Simulation summary

L12 ScPd$_{3}$ in Pm-3m, No. 221 by r2SCAN meta-GGA => states at the Fermi level per eV per atom of its element (Sc 3d) 0.39, states at the Fermi level per eV per atom of its element (Pd 4d) 0.48
K$_{3}$Ag$_{2}$CdCl$_{9}$ in P-3m1, No. 164 by r2SCAN+rVV10 => electrons per atom (filled shells, K 3p) 6.0, band centre from the Fermi level (filled shells, K 3p) -12.77 eV, electrons per atom (filled shells, Ag 4d) 9.5, band centre from the Fermi level (filled shells, Ag 4d) -3.62 eV, electrons per atom (filled shells, Cd 4d) 10, band centre from the Fermi level (filled shells, Cd 4d) -7.74 eV